crystal, symmetry, system, theory, remark, result
Cd3Zn3Se5Te, P3m1, +1.6% biaxial strain in the (0001) plane, HSE06, doubtful: two programs disagree under PBEsol, hole effective mass (harmonic mean over directions) 0.344 m0
Ag2MgZrSeS3, Pm, -, TASK, -, hole effective mass (harmonic mean over directions) 0.547 m0
TlMgSbBr6, "P312, trigonal", 0.5 GPa, v2-sregTM, -, hole effective mass (harmonic mean over directions) 1.999 m0
Cu2MgCl4, Aem2, at 2 GPa, PBEsol, doubtful, hole effective mass (harmonic mean over directions) 1.567 m0
CaYPTe, "R3m, rhombohedral", -, AM05+U, doubtful: the gap is so narrow that the bands may be inverted, hole effective mass (harmonic mean over directions) 0.243 m0
ordered In0.6Al0.4P, "R3m, rhombohedral", "-3% (11-20) biaxial strain, out-of-plane dimension fixed", r2SCAN, -, hole effective mass (harmonic mean over directions) 0.305 m0; strain energy 26.18 meV per atom; ⟨σ∥⟩ (tension positive) -6.257 GPa
W3S2Se4, "P3m1, trigonal", uniaxial strain ε = +0.5% along [11-20], HLE16, -, hole effective mass (harmonic mean over directions) 0.815 m0
ordered BiSe1.75S0.25, "Cm, monoclinic", uniaxial strain ε = -1.6% along [010], r²SCAN+D3(BJ), -, hole effective mass (harmonic mean over directions) 0.260 m0; strain energy 1.409 meV per atom; uniaxial tensile stress (negative in compression) -1.000 GPa
h-BN, -, uniaxial strain ε = +1% along [1-100], rev-vdW-DF2, doubtful, hole effective mass (harmonic mean over directions) 0.971 m0
Rb2PoCl6, "Fm-3m, cubic", -, MS-B86bl, -, hole effective mass (harmonic mean over directions) 3.518 m0
C9H9ClO3, "P2_1, monoclinic", 1.5 GPa, r²SCAN+D3(BJ), doubtful: two programs disagree under rVV10, hole effective mass (harmonic mean over directions) 2.094 m0
NaLi3O2, Pn-3m, -, PBEsol, doubtful, hole effective mass (harmonic mean over directions) 1.506 m0
Sb2GaN2As, "P3m1, trigonal", -, HSE06, doubtful, hole effective mass (harmonic mean over directions) 0.456 m0
C4Cl6Ge2O4Ru, "P2_1/c, monoclinic", 2 GPa, r²SCAN+D3(BJ), doubtful, hole effective mass (harmonic mean over directions) 3.357 m0
BaAlGaO4, P63, -, SOGGA11, doubtful, hole effective mass (harmonic mean over directions) 4.003 m0
BaLuO2Cl, "P4mm, tetragonal", -, TASK, doubtful, hole effective mass (harmonic mean over directions) 2.026 m0
NiHgF6, "R-3, rhombohedral", -, LDA+U, doubtful, hole effective mass (harmonic mean over directions) 2.881 m0
ordered Cs2AgAs0.5P0.5, "Amm2, orthorhombic", -, r2SCAN, -, hole effective mass (harmonic mean over directions) 1.167 m0
MgCdZnSe3, "Imm2, orthorhombic", -, r2SCAN, -, hole effective mass (harmonic mean over directions) 0.391 m0
Li12As2BiP, "Imm2, orthorhombic", -, vdW-DF, doubtful, hole effective mass (harmonic mean over directions) 0.402 m0
K2NiF4-type Ca2GeO4, -, -, PBEsol, -, hole effective mass (harmonic mean over directions) 1.219 m0; median photon energy of the optical transitions 8.896 eV
Ag3AuAl4O8, "Imm2, orthorhombic", -, r2SCAN, -, hole effective mass (harmonic mean over directions) 0.528 m0; ΔH_mix relative to AgAlO2 (P63/mmc) and AuAlO2 (P63/mmc) -8.677 meV per atom
RbYIn2I6, "R3, rhombohedral", -, PBEsol, -, hole effective mass (harmonic mean over directions) 0.647 m0
C12H10Cl2ZnN2O4, "P-1, triclinic", -, r²SCAN+D3(BJ), doubtful, hole effective mass (harmonic mean over directions) 1.517 m0